First-principles data

[r2SCAN+rVV10] BiAlSeCl4 [I-4], (110) surface: surface energy = 0.2 J/m²
[r2SCAN] MgCrFe2B4 [Pmmm] (remark: metallic, and in good metals electrons carry most of the heat): bulk over shear modulus = 1.20, longitudinal sound speed = 8.09 km/s, transverse sound speed = 5.08 km/s, mean sound speed = 5.60 km/s, Debye temperature = 798 K, minimum lattice thermal conductivity = 2.3 W/(m K)
[r2SCAN+U shifted to the HSE06 gap] ZnAlVO4 [Imma]: onset of direct absorption at 1 per μm = 2.89 eV, calculated onset above band gap = 0.13 eV, onset of direct absorption at 10 per μm = 2.91 eV, direct absorption at 589 nm = 0.00 per μm, efficiency of an ideal solar cell 0.5 μm thick by direct absorption = 5.5 %
[r2SCAN] Ta20C19 [C2/m]: bulk modulus = 326 GPa
[r2SCAN] Hg2As3P [C2]: lattice thermal conductivity in its best direction at 300 K by the Boltzmann equation in r2SCAN = 2.44 W/(m K)
[r2SCAN] Rh3AgZn4 [P4/mmm]: permittivity at 633 nm (ε1) = -3.3, permittivity at 633 nm (ε2) = 18
[r2SCAN+rVV10] LiCd2AlSe4 [I-4], Zn substituting for Al, 1 in 5: calculated widest gap near the Fermi level = 2.121 eV, calculated gap between filled and empty levels = 0.000 eV
[r2SCAN] CdRhNiPb [F-43m]: lowest optical phonon at the zone centre (negative if imaginary) = 86.13 cm⁻¹
[r2SCAN] AuSn–amorphous Al2O3 interface (remark: a learned potential made the glass; this method failed a lab check: effective work function on HfO₂): effective work function = 4.236 eV
[r2SCAN+rVV10] MgInSbTe [R3m]: density = 4.71 g/cm³, energy above competing phases = 54 meV/atom, cohesive energy = 3.00 eV/atom
[HISS] Sc3S2 [R-3m], -1.2% uniaxial strain along [0001]: calculated band gap = 0.0 eV
[PBEsol] ordered Cd0.6Mg0.4Se0.2Te0.8 [R3m] (remark: doubtful): mean electronic relative permittivity = 7.283, mean lattice thermal conductivity at 300 K = 4.079 W/(m K), lattice thermal conductivity across the c axis at 300 K = 4.399 W/(m K), lattice thermal conductivity along the c axis at 300 K = 3.440 W/(m K), mean lattice thermal conductivity at 300 K with a single isotope of each element = 4.156 W/(m K), long-wavelength refractive index (mean over directions) = 2.699